Calculated properties

AlTi3C4 (Pm-3m, No. 221); r2SCAN meta-GGA; magnetic moment 0.00 μB per formula unit
Ti4ScN5 (R-3m, No. 166); r2SCAN meta-GGA; magnetic moment 0.00 μB per formula unit
CoRbF4 (P-62m, No. 189); r2SCAN+U; magnetic moment 0.00 μB per formula unit
Co2Si (P-62m); DFT (PBEsol); magnetic moment 1.60 μB per formula unit
Ni6FeCr (P4/mmm, No. 123); r2SCAN meta-GGA; magnetic moment 9.62 μB per formula unit
GaAuSiO5 (Pmma, No. 51); r2SCAN+rVV10; magnetic moment 0.00 μB per formula unit
Na3SbF2 (P-3m1, No. 164); r2SCAN meta-GGA; magnetic moment 0.00 μB per formula unit
PtCuNi (F-43m); DFT (PBEsol) (remark: another spin order may be lower); magnetic moment 0.96 μB per formula unit
PbGeB2O6 (R-3, No. 148); r2SCAN meta-GGA; magnetic moment 0.00 μB per formula unit
GaY (Cmcm, No. 63); HSE06 hybrid DFT; magnetic moment 0.00 μB per formula unit
Pd14Te (P-1, No. 2); r2SCAN meta-GGA; magnetic moment 3.27 μB per formula unit
WLi2O4 (I-42m, No. 121); r2SCAN meta-GGA; magnetic moment 0.00 μB per formula unit
R-phase FeBiO3; DFT (PBE) (remark: not the ground state); magnetic moment 3.93 μB per formula unit
Mn3YBa4O12 (R-3m, No. 166); r2SCAN meta-GGA; magnetic moment 0.00 μB per formula unit
AlSi2Bi (Pm, No. 6); r2SCAN+rVV10; magnetic moment 0.00 μB per formula unit
SrMgSnF6 (Pmn21); r2SCAN+rVV10; magnetic moment 0.00 μB per formula unit
Sm4CoAl (F-43m); r2SCAN meta-GGA (remark: 4f moments left out; the magnetic order is undecided); magnetic moment 0.00 μB per formula unit
Al2VO4 (Cmcm); r2SCAN+U; magnetic moment 0.00 μB per formula unit
MnCaSi2O6 (R-3, No. 148); PBEsol+SOC (remark: another spin order may be lower); magnetic moment 5.0 μB per formula unit
Li5FeN2 (Immm); r2SCAN meta-GGA; magnetic moment 3.00 μB per formula unit
Hg2PtSrBa5 (I4mm, No. 107); r2SCAN meta-GGA; magnetic moment 0.00 μB per formula unit
SnInZnSb3 (P3m1, No. 156); r2SCAN meta-GGA; magnetic moment 0.00 μB per formula unit
BaSbS2I (C2/c, No. 15); DFT (PBE); magnetic moment 0.00 μB per formula unit
Cr3Se3Br2Cl (P31m); r2SCAN+rVV10; magnetic moment 9.0 μB per formula unit
NaFeMnO4 (Imma); DFT (PBEsol) (remark: another spin order may be lower); magnetic moment 1.86 μB per formula unit
Li2FeCoO4 (P2/m); DFT (PBEsol) (remark: doubtful; other calculations of this phase find no net moment); magnetic moment 4.65 μB per formula unit
TiHfSi4 (Amm2, No. 38); r2SCAN meta-GGA; magnetic moment 0.00 μB per formula unit
TlBi4In7S18 (Pm); HSE06+D3; magnetic moment 0.00 μB per formula unit
NiSr2O3Cl (P4/nmm, No. 129); r2SCAN meta-GGA; magnetic moment 1.00 μB per formula unit
AmBa2K3O6 (C2/m, No. 12); r2SCAN meta-GGA; magnetic moment 4.00 μB per formula unit
AsS5Br (P1, No. 1); r2SCAN+rVV10; magnetic moment 0.00 μB per formula unit
Sc2AgC (R-3m); r2SCAN meta-GGA; magnetic moment 0.99 μB per formula unit